[r2SCAN+rVV10 and r2SCAN] Ga₂Se₂Te [Cc] (remark: signs depend on the cell's orientation): piezoelectric coefficient d11 = 3.4 pC/N, piezoelectric coefficient d12 = 2.0 pC/N, piezoelectric coefficient d13 = -1.7 pC/N, piezoelectric coefficient d15 = 4.6 pC/N, piezoelectric coefficient d24 = 5.9 pC/N, piezoelectric coefficient d26 = 2.3 pC/N
[r²SCAN] monoclinic calcium pyroniobate (remark: signs depend on the cell's orientation): piezoelectric coefficient d14 = -0.8 pC/N, piezoelectric coefficient d16 = 5.0 pC/N, piezoelectric coefficient d21 = -2.8 pC/N, piezoelectric coefficient d22 = 8.6 pC/N, piezoelectric coefficient d23 = -2.2 pC/N, piezoelectric coefficient d25 = 0.3 pC/N
[r²SCAN] Al₂GeO₄ [Ama2] (remark: signs depend on the cell's orientation): piezoelectric coefficient d15 = 0.7 pC/N, piezoelectric coefficient d24 = 18.9 pC/N, piezoelectric coefficient d31 = 0.1 pC/N, piezoelectric coefficient d32 = 8.3 pC/N, piezoelectric coefficient d33 = 2.1 pC/N
[r²SCAN] GeIn₇IrO₈ [F4̄3m] (remark: signs depend on the cell's orientation): piezoelectric coefficient d14 = -12.1 pC/N
[r²SCAN] ordered Sr₀.₅Ca₁.₅Si [Pmc2₁] (remark: signs depend on the cell's orientation): piezoelectric coefficient d15 = 9.6 pC/N, piezoelectric coefficient d24 = -6.0 pC/N, piezoelectric coefficient d31 = 2.1 pC/N, piezoelectric coefficient d32 = -6.6 pC/N, piezoelectric coefficient d33 = 6.0 pC/N
[r2SCAN+rVV10 and r2SCAN] GaInSSe₃Zn [P1] (remark: signs depend on the cell's orientation): piezoelectric coefficient d31 = 1.9 pC/N, piezoelectric coefficient d32 = -1.7 pC/N, piezoelectric coefficient d33 = -0.3 pC/N, piezoelectric coefficient d34 = 0.7 pC/N, piezoelectric coefficient d35 = 0.2 pC/N, piezoelectric coefficient d36 = 7.5 pC/N
[r²SCAN] HNaO₄SiZn [P2₁2₁2₁] (remark: signs depend on the cell's orientation): piezoelectric coefficient d14 = 2.0 pC/N, piezoelectric coefficient d25 = 6.3 pC/N, piezoelectric coefficient d36 = 1.7 pC/N
[r2SCAN+U and HSE06] FeTiO3 [P1] (remark: signs depend on the cell's orientation): piezoelectric coefficient d11 = 1.0 pC/N, piezoelectric coefficient d12 = -0.8 pC/N, piezoelectric coefficient d13 = 0.4 pC/N, piezoelectric coefficient d14 = 1.5 pC/N, piezoelectric coefficient d15 = -2.5 pC/N, piezoelectric coefficient d16 = 1.3 pC/N
[r2SCAN+U and HSE06] NiO₈V₃ [P1] (remark: signs depend on the cell's orientation): piezoelectric coefficient d21 = 3.5 pC/N, piezoelectric coefficient d22 = 1.0 pC/N, piezoelectric coefficient d23 = -2.5 pC/N, piezoelectric coefficient d24 = 3.1 pC/N, piezoelectric coefficient d25 = -1.8 pC/N, piezoelectric coefficient d26 = -0.2 pC/N
[r2SCAN+rVV10 and r2SCAN] Ga₂STe₃Zn [P1] (remark: signs depend on the cell's orientation): piezoelectric coefficient d31 = 0.3 pC/N, piezoelectric coefficient d32 = 1.1 pC/N, piezoelectric coefficient d33 = -1.7 pC/N, piezoelectric coefficient d34 = 1.0 pC/N, piezoelectric coefficient d35 = 0.1 pC/N, piezoelectric coefficient d36 = -1.9 pC/N
[r²SCAN] N₂OTiZn₂ [Cmc2₁] (remark: signs depend on the cell's orientation): piezoelectric coefficient d15 = -1.3 pC/N, piezoelectric coefficient d24 = -10.3 pC/N, piezoelectric coefficient d31 = 1.9 pC/N, piezoelectric coefficient d32 = -5.1 pC/N, piezoelectric coefficient d33 = 5.8 pC/N
[r²SCAN] beryllium sulphide [R3m] (remark: signs depend on the cell's orientation): piezoelectric coefficient d15 = 1.7 pC/N, piezoelectric coefficient d22 = -0.9 pC/N, piezoelectric coefficient d31 = 0.8 pC/N, piezoelectric coefficient d33 = -1.6 pC/N
[PBEsol+U] BaV3(BO3)4 [P1] (remark: signs depend on the cell's orientation): piezoelectric coefficient d11 = -0.6 pC/N, piezoelectric coefficient d12 = -2.8 pC/N, piezoelectric coefficient d13 = -0.1 pC/N, piezoelectric coefficient d14 = -1.4 pC/N, piezoelectric coefficient d15 = 1.8 pC/N, piezoelectric coefficient d16 = -7.5 pC/N
[r2SCAN+rVV10 and r2SCAN] Pb₂Se₅ [P1] (remark: signs depend on the cell's orientation): piezoelectric coefficient d31 = 17.6 pC/N, piezoelectric coefficient d32 = 8.0 pC/N, piezoelectric coefficient d33 = -6.9 pC/N, piezoelectric coefficient d34 = 17.0 pC/N, piezoelectric coefficient d35 = 42.8 pC/N, piezoelectric coefficient d36 = -5.7 pC/N
[r2SCAN+rVV10 and r2SCAN] BaLa2Ge2S8 [Cc] (remark: signs depend on the cell's orientation): piezoelectric coefficient d11 = 3.0 pC/N, piezoelectric coefficient d12 = -1.7 pC/N, piezoelectric coefficient d13 = -0.3 pC/N, piezoelectric coefficient d15 = -12.6 pC/N, piezoelectric coefficient d24 = 12.9 pC/N, piezoelectric coefficient d26 = 7.4 pC/N
[r2SCAN+U and HSE06] Ba₂F₆OV [Cc] (remark: signs depend on the cell's orientation): piezoelectric coefficient d11 = 1.3 pC/N, piezoelectric coefficient d12 = 1.0 pC/N, piezoelectric coefficient d13 = -4.5 pC/N, piezoelectric coefficient d15 = 4.4 pC/N, piezoelectric coefficient d24 = -2.0 pC/N, piezoelectric coefficient d26 = -0.9 pC/N
[r²SCAN] irarsite (IrAsS) [P213] (remark: signs depend on the cell's orientation): piezoelectric coefficient d14 = -0.8 pC/N
[r²SCAN] CdGeIn₂N₄ [I4̄2m] (remark: signs depend on the cell's orientation): piezoelectric coefficient d14 = -6.9 pC/N, piezoelectric coefficient d36 = -6.2 pC/N
[r²SCAN] zirconium oxysulfide [P2₁3] (remark: signs depend on the cell's orientation): piezoelectric coefficient d14 = -9.4 pC/N
[r²SCAN] Ho(CH3ON)2(HCO2)3 [C2] (remark: signs depend on the cell's orientation): piezoelectric coefficient d34 = -2.4 pC/N, piezoelectric coefficient d36 = -4.9 pC/N
[r²SCAN] langasite-type Ba₃O₁₄P₂TeZn₃ (remark: signs depend on the cell's orientation): piezoelectric coefficient d11 = -7.4 pC/N, piezoelectric coefficient d14 = 0.9 pC/N
[r2SCAN+rVV10 and r2SCAN] Ag2CdSiTe2Se2 [Fmm2] (remark: signs depend on the cell's orientation): piezoelectric coefficient d15 = -9.3 pC/N, piezoelectric coefficient d24 = 9.1 pC/N, piezoelectric coefficient d31 = -3.9 pC/N, piezoelectric coefficient d32 = 2.9 pC/N, piezoelectric coefficient d33 = 0.4 pC/N
[r2SCAN+rVV10 and r2SCAN] AsCaSbSrZn [Cmc2₁] (remark: signs depend on the cell's orientation): piezoelectric coefficient d15 = 4.7 pC/N, piezoelectric coefficient d24 = 11.4 pC/N, piezoelectric coefficient d31 = 0.6 pC/N, piezoelectric coefficient d32 = 6.3 pC/N, piezoelectric coefficient d33 = -7.6 pC/N
[r2SCAN and HSE06] Gd₃Lu₁₃O₂₄ [C2] (remark: signs depend on the cell's orientation): piezoelectric coefficient d34 = 0.3 pC/N, piezoelectric coefficient d36 = 0.0 pC/N
[r²SCAN] S₆SiZn₄ [Cc] (remark: signs depend on the cell's orientation): piezoelectric coefficient d31 = -0.6 pC/N, piezoelectric coefficient d32 = -1.3 pC/N, piezoelectric coefficient d33 = 2.0 pC/N, piezoelectric coefficient d35 = 0.6 pC/N
[r²SCAN] BiHf₂InNi₂ [I4̄2d] (remark: signs depend on the cell's orientation): piezoelectric coefficient d14 = 3.1 pC/N, piezoelectric coefficient d36 = 3.1 pC/N
[r2SCAN+U and HSE06] AsCaHNiO₅ [P2₁2₁2₁] (remark: signs depend on the cell's orientation): piezoelectric coefficient d14 = -0.9 pC/N, piezoelectric coefficient d25 = 0.7 pC/N, piezoelectric coefficient d36 = -1.3 pC/N
[r2SCAN+U and HSE06] Co₃CrSe₄ [P4̄3m] (remark: signs depend on the cell's orientation): piezoelectric coefficient d11 = 11.0 pC/N, piezoelectric coefficient d12 = 5.9 pC/N, piezoelectric coefficient d13 = -1.2 pC/N, piezoelectric coefficient d15 = 33.5 pC/N, piezoelectric coefficient d24 = -0.4 pC/N, piezoelectric coefficient d26 = -7.4 pC/N
[r²SCAN] Bi₂O₁₁Sr₆ [P1] (remark: signs depend on the cell's orientation): piezoelectric coefficient d11 = 0.0 pC/N, piezoelectric coefficient d12 = 0.0 pC/N, piezoelectric coefficient d13 = 0.0 pC/N, piezoelectric coefficient d14 = -1.8 pC/N, piezoelectric coefficient d15 = 0.0 pC/N, piezoelectric coefficient d16 = -2.4 pC/N
[r2SCAN+U and HSE06] LaMnO₆SbSr [Pc] (remark: signs depend on the cell's orientation): piezoelectric coefficient d31 = 0.9 pC/N, piezoelectric coefficient d32 = -1.1 pC/N, piezoelectric coefficient d33 = -0.4 pC/N, piezoelectric coefficient d35 = -0.9 pC/N
[r2SCAN and HSE06] AlCr₄CuS₈ [F4̄3m] (remark: signs depend on the cell's orientation): piezoelectric coefficient d14 = -0.2 pC/N
[r2SCAN and HSE06] BaCu4TiO(PO4)4 [P4212] (remark: signs depend on the cell's orientation): piezoelectric coefficient d14 = 0.1 pC/N